Task: estimate the HSE result for a nearest-neighbor S_C–O_C pair in 4H-SiC (remark: O_C–S_C(+4) may not be converged).
Answer: net spin moment (charge +4) 0 μB

Q: What does HSE give for a nearest-neighbor N_O–Ge_Al pair in α-Al2O3?
A: The net spin moment (charge +2) is 0 μB, the net spin moment (charge +1) is 1 μB, the net spin moment (charge 0) is 0 μB and the net spin moment (charge -2) is 0 μB.

Q: What does HSE give for a nearest-neighbor H_i–Al_Zn pair in ZnO?
A: The net spin moment (charge +2) is 0 μB.

Task: estimate the HSE result for Mg on Al's site in rhombohedral LaAlO3 (R-3c).
Answer: net spin moment (charge +2) 3 μB, net spin moment (charge +1) 2 μB, net spin moment (charge 0) 1 μB and net spin moment (charge -1) 0 μB

Q: What does HSE give for C on O's site in bixbyite In2O3 (Ia-3) (remark: the host may rearrange around C_O(+4))?
A: The net spin moment (charge +4) is 0 μB.

Q: What does HSE give for a nearest-neighbor Va_Hf–Ti_Hf pair in HfO2 (Pca21, #29) (remark: Ti_Hf–v_Hf(+2) can rearrange into a lower defect; the host may rearrange around Ti_Hf–v_Hf(+2); Ti_Hf–v_Hf can rearrange into a lower defect)?
A: The net spin moment (charge +2) is 2 μB.

Task: estimate the HSE result for a nearest-neighbor Va_O–Mg_Ti pair in rutile TiO2 (P42/mnm, #136) (remark: sensitive to the host's soft mode; the host may rearrange around Mg_Ti–v_O(+2)).
Answer: net spin moment (charge +2) 0 μB

Task: estimate the HSE result for a nearest-neighbor Mg_Ga–As_N pair in GaN (remark: As_N–Mg_Ga(+3) has rearranged away from the named sites; As_N–Mg_Ga can rearrange into a lower defect).
Answer: net spin moment (charge +3) 0 μB

Task: estimate the HSE result for a nearest-neighbor Va_Si–Va_Si pair in zinc-blende Si0.5Ge0.5 (compositionally ordered alloy) (remark: v_Si–v_Si(0) can rearrange into a lower defect; v_Si–v_Si can rearrange into a lower defect; another spin is within 0.1 eV).
Answer: net spin moment (charge 0) 0 μB

Q: What does HSE give for a nearest-neighbor B_Ge–Al_Ge pair in Ge?
A: The net spin moment (charge -2) is 0 μB.

Task: estimate the HSE result for a nearest-neighbor Si_Hf–Al_Si pair in HfSiO4 (I41/amd, #141) (remark: Al_Si–Si_Hf(+1) can rearrange into a lower defect; Al_Si–Si_Hf can rearrange into a lower defect; the host may rearrange around Al_Si–Si_Hf(+1)).
Answer: net spin moment (charge +1) 2 μB

Q: What does HSE give for a nearest-neighbor Hf_Zr–Ca_Zr pair in m-ZrO2 (remark: the host may rearrange around Ca_Zr–Hf_Zr(0))?
A: The net spin moment (charge 0) is 0 μB.

Task: estimate the HSE result for a nearest-neighbor Va_Cd–P_Te pair in CdTe (remark: the host may rearrange around P_Te–v_Cd(+1); P_Te–v_Cd can rearrange into a lower defect).
Answer: net spin moment (charge +1) 0 μB

Task: estimate the HSE result for Va_Y in C-type Y2O3 (remark: the host may rearrange around v_Y(+1)).
Answer: net spin moment (charge +1) 2 μB

Q: What does HSE give for a nearest-neighbor N_Se–Mo_W pair in 2H-WSe2?
A: The net spin moment (charge 0) is 1 μB and the net spin moment (charge -1) is 0 μB.

Task: estimate the HSE result for a nearest-neighbor Te_As–O_As pair in GaAs.
Answer: net spin moment (charge +2) 0 μB